Calculated properties

Compound & Symmetry & System & Theory & Remark & Result \\
\hline
AlNiFeTa & F$\bar{4}$3m & on the lattice of TaFeIrAl & r2SCAN & - & average nearest-neighbor distance 2.640 angstrom; ⟨d$_{NN}$⟩ (Ni site, 8-fold coordination) 2.640 angstrom \\
Ag2Cd3Sn & C2/m & on the lattice of Ag2In3Sn & r2SCAN & - & average nearest-neighbor distance 3.001 angstrom; ⟨d$_{NN}$⟩ (Cd site, 12-fold coordination) 3.189 angstrom \\
IrGe$_4$ & P3$_1$21 & +2% uniaxial strain along [11-20], other dimensions held & r2SCAN & - & average nearest-neighbor distance 2.561 angstrom; minimum first-shell distance around Ge 2.536 angstrom; distance from germanium to the furthest atom in its first coordination sphere 3.158 angstrom \\
SrMoNiP2 & I-4m2 & (100) surface, 5.8 Å film & PBEsol & - & average nearest-neighbor distance 2.450 angstrom; film thickness measured between the outermost atomic centers 4.471 angstrom; minimum nearest-neighbour distance 2.195 angstrom \\
NbZr$_3$N$_4$ & Pm$\bar{3}$m & on the lattice of Ti3NbN4 & PBEsol & - & average nearest-neighbor distance 2.129 angstrom; ⟨d$_{NN}$⟩ (Zr site, 6-fold coordination) 2.129 angstrom \\
2H-tungsten disulfide & P6$_3$/mmc & +6.75% shear strain between [0001] and [1-100] & HSE06+D3 & - & average nearest-neighbor distance 2.390 angstrom; minimum first-shell distance around S 2.390 angstrom; distance from sulfur to the furthest atom in its first coordination sphere 2.392 angstrom \\
silver antimony telluride & Amm2 & on the lattice of AuSbTe2 & r2SCAN & - & average nearest-neighbor distance 2.901 angstrom; ⟨d$_{NN}$⟩ (Ag site, 6-fold coordination) 2.915 angstrom \\
L12 GaFe$_3$ & Pm$\bar{3}$m & +2% uniaxial strain along [110], other dimensions held & r2SCAN & - & average nearest-neighbor distance 2.575 angstrom; minimum first-shell distance around Fe 2.575 angstrom; distance from iron to the furthest atom in its first coordination sphere 2.626 angstrom \\
(110) ZnAgGd$_2$ surface & P4/mmm & 10.1 Å film & PBEsol & - & average nearest-neighbor distance 2.996 angstrom; film thickness measured between the outermost atomic centers 7.666 angstrom; minimum nearest-neighbour distance 2.983 angstrom \\
ordered Sn$_{0.1}$Ge$_{0.3}$Si$_{0.6}$ & Imm2 & +3% biaxial strain in the (100) plane, other dimensions held & r2SCAN & - & average nearest-neighbor distance 2.453 angstrom; minimum first-shell distance around Ge 2.439 angstrom; distance from germanium to the furthest atom in its first coordination sphere 2.639 angstrom \\
CuY$_2$Te & R3m & on the lattice of Y2PdTe & r2SCAN & - & average nearest-neighbor distance 2.941 angstrom; ⟨d$_{NN}$⟩ (Cu site, 6-fold coordination) 2.866 angstrom \\
holmium monoselenide & I4/mmm & +3% uniaxial strain along [100], other dimensions held & PBEsol & doubtful & average nearest-neighbor distance 2.865 angstrom; distance from holmium to the furthest atom in its first coordination sphere 2.924 angstrom \\
Zn$_2$CaBaSi$_2$ & P$\bar{3}$m1 & on the lattice of BaCaZn2Ge2 & r2SCAN & - & average nearest-neighbor distance 2.787 angstrom; ⟨d$_{NN}$⟩ (Si site, 3-fold coordination) 2.512 angstrom \\
SnCsH & Ama2 & +1.5% shear strain between [010] and [100] & HSE06 & - & average nearest-neighbor distance 2.166 angstrom; minimum first-shell distance around H 1.798 angstrom; distance from hydrogen to the furthest atom in its first coordination sphere 1.798 angstrom \\
GaIrCaSrO$_6$ & Cm & +2% uniaxial strain along [001], other dimensions held & r2SCAN & - & average nearest-neighbor distance 2.069 angstrom; minimum first-shell distance around Sr 2.459 angstrom; distance from strontium to the furthest atom in its first coordination sphere 2.589 angstrom \\
AuCa$_2$Sb & Fm$\bar{3}$m & on the lattice of Sr2AuSb & r2SCAN & - & average nearest-neighbor distance 3.416 angstrom; ⟨d$_{NN}$⟩ (Ca site, 8-fold coordination) 3.416 angstrom \\
(10$\bar{1}$0) LuNaO$_2$ surface & R$\bar{3}$m & 5.7 Å film & r2SCAN & - & average nearest-neighbor distance 2.082 angstrom; film thickness measured between the outermost atomic centers 10.35 angstrom; minimum nearest-neighbour distance 1.946 angstrom \\
(100) PdPtCo$_2$ surface & P4/nmm & 4.0 Å film & PBEsol & - & average nearest-neighbor distance 2.414 angstrom; film thickness measured between the outermost atomic centers 3.476 angstrom; minimum nearest-neighbour distance 2.052 angstrom \\
(100) GaNi$_2$Y$_2$ surface & Immm & 6.2 Å film & r2SCAN & - & average nearest-neighbor distance 2.531 angstrom; film thickness measured between the outermost atomic centers 4.244 angstrom; minimum nearest-neighbour distance 2.312 angstrom \\
(11$\bar{2}$0) Zn$_2$Au$_2$YMg surface & P$\bar{3}$m1 & 6.7 Å film & r2SCAN & - & average nearest-neighbor distance 2.693 angstrom; film thickness measured between the outermost atomic centers 4.943 angstrom; minimum nearest-neighbour distance 2.553 angstrom \\
Mo$_2$WTa & - & (010) film, about 9 Å thick (on the ordered crystal's own axes), with Nb for the outermost Mo & PBEsol & - & average nearest-neighbor distance 2.707 angstrom; thickness d from the bottommost to the topmost atom 6.749 angstrom; distance from a substituted site to the nearest host atom in the film 2.685 angstrom \\
Li$_4$H$_{16}$Sb$_3$PC$_4$O$_{12}$ & P1 & on the lattice of Li4H16As3PC4O12 & HSE06+D3 & - & average nearest-neighbor distance 1.330 angstrom; ⟨d$_{NN}$⟩ (Sb site, 4-fold coordination) 1.929 angstrom \\
(100) Hg$_5$S$_2$Se$_2$Te surface & I$\bar{4}$m2 & 6.5 Å film & r2SCAN & - & average nearest-neighbor distance 2.602 angstrom; film thickness measured between the outermost atomic centers 5.055 angstrom; minimum nearest-neighbour distance 2.513 angstrom \\
Sb$_2$SeTe$_2$ & P$\bar{1}$ & sheet, 1 layer & r²SCAN+D3(BJ) & - & average nearest-neighbor distance 2.919 angstrom; thickness d from the bottommost to the topmost atom 7.414 angstrom; a 4.180 angstrom; unit-cell edge length b 11.06 angstrom \\
(001) SnPdZr surface & Pnma & 11.8 Å film & PBEsol & - & average nearest-neighbor distance 2.743 angstrom; film thickness measured between the outermost atomic centers 10.62 angstrom; minimum nearest-neighbour distance 2.584 angstrom \\
Pt$_8$Rh & I4/mmm & +1.5% uniaxial strain along [001], other dimensions held & r2SCAN & - & average nearest-neighbor distance 2.758 angstrom; minimum first-shell distance around Pt 2.753 angstrom; distance from platinum to the furthest atom in its first coordination sphere 2.820 angstrom \\
(110) Fe$_3$Ta$_2$La surface & P4/mmm & 4.3 Å film & r2SCAN & doubtful: the cells may be in different spin or electronic states, so their differences needn't come from the stated change & average nearest-neighbor distance 2.523 angstrom; minimum nearest-neighbour distance 2.368 angstrom \\